DFT results

MgIrAl$_2$ [No. 63] / DFT (PBEsol) / unit cell volume (16 atoms): 269.4 Å³
ZnGe$_2$I$_6$ [No. 6] / r²SCAN+D4 / volume of the conventional unit cell (9 atoms): 328.9 Å³
CrRuCl6 [P2/c] / r²SCAN+U / unit cell volume (16 atoms): 380.3 Å³ / volume per atom: 23.77 Å³
AlB2-type TiB$_2$ [No. 191] / DFT (r2SCAN) / cell volume V (3 atoms): 25.53 Å³ / volume per atom: 8.510 Å³
Sr$_5$O$_4$ [No. 166] / r²SCAN+rVV10 / unit cell volume (hexagonal axes): 540.8 Å³ / number of atoms in the cell: 27
Ca$_3$Ir$_2$Zn$_9$ [No. 71] / DFT (r2SCAN) / cell volume V: 497.0 Å³ / number of formula units Z: 2 / volume per atom: 17.75 Å³
Ir$_5$Cu [No. 123] / DFT (PBEsol) / volume of the unit cell (6 atoms): 82.20 Å³
LiMgGa$_2$Ge$_2$ [No. 156] / MACE-MPA-0 (machine-learned potential) / volume of the conventional unit cell: 112.9 Å³ / number of formula units Z: 1
YScCu$_2$Ga$_2$ [No. 164] / PET-OMAD-S (machine-learned potential) / unit cell volume (6 atoms): 104.2 Å³
HfFeS$_2$ [No. 162] / DFT (r2SCAN) (remark: not the ground state) / unit-cell volume (12 atoms): 195.8 Å³
BaO$_6$Cl$_2$ [No. 43] / hybrid DFT (HSE06) / unit cell volume (72 atoms): 1248 Å³ / volume per atom: 17.33 Å³
BaMoS$_4$ [No. 88] / DFT (PBEsol) / volume of the unit cell (24 atoms): 655.4 Å³
ZrMo$_2$O$_6$ [No. 14] / DFT (r2SCAN) / volume of the conventional unit cell: 810.7 Å³ / number of atoms in the cell: 72
Sn2S3Se [P3m1] / PBE+D3(BJ) / unit cell volume: 279.7 Å³ / number of formula units Z: 2 / volume per atom: 23.31 Å³
CaMn$_2$As$_2$ [No. 164] / r²SCAN+rVV10 / unit-cell volume: 106.2 Å³ / number of formula units Z: 1 / volume per atom: 21.24 Å³
BaCuTeF [No. 129] / hybrid DFT (HSE06) / volume of the conventional unit cell: 186.2 Å³ / number of formula units Z: 2 / volume per atom: 23.28 Å³
Ag$_2$Cu$_2$TiTe$_4$ [No. 121] / hybrid DFT (HSE06) / volume of the conventional unit cell: 487.9 Å³ / number of formula units Z: 2
Gd$_2$ZnBi$_4$ [No. 115] / r²SCAN+rVV10 / volume of the unit cell: 198.0 Å³ / number of atoms in the cell: 7
C$_8$H$_6$F$_3$NO [No. 2] / HSE06+D3(BJ) / unit cell volume: 388.4 Å³ / number of atoms in the cell: 38
CuScGaTe$_4$ [No. 16] / DFT (PBEsol) / cell volume: 214.4 Å³ / number of atoms in the cell: 7
KRbInAgCl6 [F-43m] / PET-OMat-S (machine-learned potential) / unit cell volume: 1165 Å³ / number of atoms in the cell: 40
CsInTe$_2$ [No. 15] / DFT (LDA) (remark: it relaxed far from the starting structure) / conventional cell volume (Z = 16): 2563 Å³
Ag2USb2S6 [C2/m] / DFT (r2SCAN) / conventional cell volume (22 atoms): 533.3 Å³
CsTlO2 [R-3m] / DFT (r2SCAN) / unit-cell volume (hexagonal axes, Z = 3): 220.9 Å³
SnMoO$_5$ [No. 12] / r²SCAN+rVV10 / unit cell volume: 359.8 Å³ / number of atoms in the cell: 28
MoFe$_4$ [No. 69] / DFT (PBEsol) (remark: doubtful: it relaxed to a cell whose proportions differ from the given one's by over 8%) / unit-cell volume: 236.6 Å³ / number of formula units Z: 4 / volume per atom: 11.83 Å³
HfTi$_2$N$_4$ [No. 63] / DFT (r2SCAN) / unit cell volume: 287.8 Å³ / number of formula units Z: 4
ScZn$_2$ [No. 191] / DFT (PBEsol) / cell volume (3 atoms): 49.97 Å³
Kr [No. 225] / PET-MAD-S 1.6+D3(BJ) (machine-learned potential) / cell volume (4 atoms): 188.5 Å³ / volume per atom: 47.13 Å³
Pd$_2$PbBi [No. 36] / DFT (r2SCAN) / cell volume (32 atoms): 677.4 Å³
CeRuSiH [P4/nmm] / DFT (PBEsol) / volume of the conventional unit cell: 119.8 Å³ / number of formula units Z: 2
MgMn4Se2Te3 [I-4m2] / MACE-MPA-0 (machine-learned potential) / cell volume V (20 atoms): 611.9 Å³